Simulation summary

Formula; Space group; Method; Result
SrGa2Te4; I4/m; r2SCAN+rVV10 shifted to the HSE06 gap; "static refractive index n(0) 2.85; ion-clamped dielectric constant 8.15; refractive index n (λ = 589 nm) 3.40; birefringence Δn at long wavelengths 0.300; 589 nm birefringence 0.406; optical absorption edge at 1 μm⁻¹ (direct transitions only) 2.25 eV"
Li2LaCeO2Se2; P4mm; r2SCAN shifted to the HSE06 gap; "static refractive index n(0) 2.09; ion-clamped dielectric constant 4.36; refractive index n (λ = 589 nm) 2.14; birefringence Δn at long wavelengths 0.058; 589 nm birefringence 0.064; Abbe number 29"
Cs4BrCl3; Pm-3m; r2SCAN+rVV10 shifted to the HSE06 gap; "static refractive index n(0) 1.59; ion-clamped dielectric constant 2.52; refractive index n (λ = 589 nm) 1.61; Abbe number 45; optical absorption edge at 1 μm⁻¹ (direct transitions only) 6.02 eV; theoretical onset energy in excess of the band gap Eg 0.16 eV"
YAl3C3; P6_3/mmc; r2SCAN shifted to the HSE06 gap; "static refractive index n(0) 3.03; ion-clamped dielectric constant 9.18; refractive index n (λ = 589 nm) 3.73; birefringence Δn at long wavelengths 0.143; 589 nm birefringence 0.735; optical absorption edge at 1 μm⁻¹ (direct transitions only) 1.75 eV"
zinc pyroarsenate; C2/c; r2SCAN shifted to the HSE06 gap; "static refractive index n(0) 1.79; ion-clamped dielectric constant 3.20; refractive index n (λ = 589 nm) 1.81; birefringence Δn at long wavelengths 0.045; 589 nm birefringence 0.046; Abbe number 44"
GaSF; Pnnm; r2SCAN+rVV10 shifted to the HSE06 gap; "static refractive index n(0) 2.04; ion-clamped dielectric constant 4.18; refractive index n (λ = 589 nm) 2.10; birefringence Δn at long wavelengths 0.210; 589 nm birefringence 0.237; Abbe number 26"
Sr2Ca2P2O; I4/mmm; r2SCAN shifted to the HSE06 gap; "static refractive index n(0) 2.51; ion-clamped dielectric constant 6.30; refractive index n (λ = 589 nm) 2.84; birefringence Δn at long wavelengths 0.073; 589 nm birefringence 0.193; optical absorption edge at 1 μm⁻¹ (direct transitions only) 1.90 eV"
SiSeS; Cmmm; r2SCAN+rVV10 shifted to the HSE06 gap; "static refractive index n(0) 2.27; ion-clamped dielectric constant 5.15; refractive index n (λ = 589 nm) 2.36; birefringence Δn at long wavelengths 0.262; 589 nm birefringence 0.326; Abbe number 18"
LiAgSe; Pmn2_1; r2SCAN shifted to the HSE06 gap; "static refractive index n(0) 2.45; ion-clamped dielectric constant 6.02; refractive index n (λ = 589 nm) 2.62; birefringence Δn at long wavelengths 0.171; 589 nm birefringence 0.203; optical absorption edge at 1 μm⁻¹ (direct transitions only) 1.57 eV"
CoFe(PO4)F; Cc; r2SCAN+U shifted to the HSE06 gap; "static refractive index n(0) 1.71; ion-clamped dielectric constant 2.93; refractive index n (λ = 589 nm) 1.73; birefringence Δn at long wavelengths 0.015; 589 nm birefringence 0.016; Abbe number 51"
CaAuO2; C2/m; r2SCAN shifted to the HSE06 gap; "static refractive index n(0) 2.56; ion-clamped dielectric constant 6.57; refractive index n (λ = 589 nm) 2.94; birefringence Δn at long wavelengths 0.641; 589 nm birefringence 1.114; optical absorption edge at 1 μm⁻¹ (direct transitions only) 2.45 eV"
potassium oxopentachloromolybdate(V); I4mm; r2SCAN+U+rVV10 shifted to the HSE06 gap; "static refractive index n(0) 1.87; ion-clamped dielectric constant 3.50; refractive index n (λ = 589 nm) 1.94; birefringence Δn at long wavelengths 0.048; 589 nm birefringence 0.060; Abbe number 14"
CaCo3O(PO4)3; P21/m; r2SCAN+U shifted to the HSE06 gap; "static refractive index n(0) 1.97; ion-clamped dielectric constant 3.86; refractive index n (λ = 589 nm) 2.14; birefringence Δn at long wavelengths 0.119; 589 nm birefringence 0.207; optical absorption edge at 1 μm⁻¹ (direct transitions only) 2.38 eV"
C12H8CdN8S2; P-1; r2SCAN+rVV10 shifted to the HSE06 gap; "static refractive index n(0) 1.87; ion-clamped dielectric constant 3.49; refractive index n (λ = 589 nm) 1.92; birefringence Δn at long wavelengths 0.532; 589 nm birefringence 0.591; Abbe number 23"
Y2MgSnO6; R3; r2SCAN shifted to the HSE06 gap; "static refractive index n(0) 1.90; ion-clamped dielectric constant 3.60; refractive index n (λ = 589 nm) 1.93; birefringence Δn at long wavelengths 0.041; 589 nm birefringence 0.042; Abbe number 45"
K2Ca2OsO6; C2/m; r2SCAN shifted to the HSE06 gap; "static refractive index n(0) 2.10; ion-clamped dielectric constant 4.42; refractive index n (λ = 589 nm) 1.69; birefringence Δn at long wavelengths 0.464; 589 nm birefringence 0.885; optical absorption edge at 1 μm⁻¹ (direct transitions only) 1.54 eV"
Tl3CaMn2Cl9; P-3m1; r2SCAN+U+rVV10 shifted to the HSE06 gap; "static refractive index n(0) 1.90; ion-clamped dielectric constant 3.62; refractive index n (λ = 589 nm) 1.95; birefringence Δn at long wavelengths 0.002; 589 nm birefringence 0.002; Abbe number 30"
LiYBe2H8; P-3m1; r2SCAN shifted to the HSE06 gap; "static refractive index n(0) 1.90; ion-clamped dielectric constant 3.62; refractive index n (λ = 589 nm) 1.96; birefringence Δn at long wavelengths 0.075; 589 nm birefringence 0.101; Abbe number 20"
tetragonal cesium lead bromide; -; r2SCAN+rVV10 shifted to the HSE06 gap; "static refractive index n(0) 2.05; ion-clamped dielectric constant 4.20; refractive index n (λ = 589 nm) 2.20; birefringence Δn at long wavelengths 0.052; 589 nm birefringence 0.109; optical absorption edge at 1 μm⁻¹ (direct transitions only) 2.50 eV"
Ba2CaF8; Cm; r2SCAN shifted to the HSE06 gap; "static refractive index n(0) 1.68; ion-clamped dielectric constant 2.82; refractive index n (λ = 589 nm) 1.76; birefringence Δn at long wavelengths 0.457; 589 nm birefringence 0.617; optical absorption edge at 1 μm⁻¹ (direct transitions only) 3.13 eV"
Cs2ZrI4Cl2; C2/m; r2SCAN+rVV10 shifted to the HSE06 gap; "static refractive index n(0) 2.03; ion-clamped dielectric constant 4.12; refractive index n (λ = 589 nm) 2.15; birefringence Δn at long wavelengths 0.142; 589 nm birefringence 0.230; Abbe number 8.6"
Pa2O2SeS2; R-3m; r2SCAN+rVV10 shifted to the HSE06 gap; "static refractive index n(0) 3.13; ion-clamped dielectric constant 9.77; refractive index n (λ = 589 nm) 3.72; birefringence Δn at long wavelengths 0.194; 589 nm birefringence 0.286; optical absorption edge at 1 μm⁻¹ (direct transitions only) 1.53 eV"
KGdBeSe3; Cmcm; r2SCAN+rVV10 shifted to the HSE06 gap; "static refractive index n(0) 2.29; ion-clamped dielectric constant 5.24; refractive index n (λ = 589 nm) 2.42; birefringence Δn at long wavelengths 0.136; 589 nm birefringence 0.186; Abbe number 12"
Sc2VO5; Pna21; r2SCAN+U shifted to the HSE06 gap; "static refractive index n(0) 2.19; ion-clamped dielectric constant 4.81; refractive index n (λ = 589 nm) 2.31; birefringence Δn at long wavelengths 0.217; 589 nm birefringence 0.340; optical absorption edge at 1 μm⁻¹ (direct transitions only) 2.57 eV"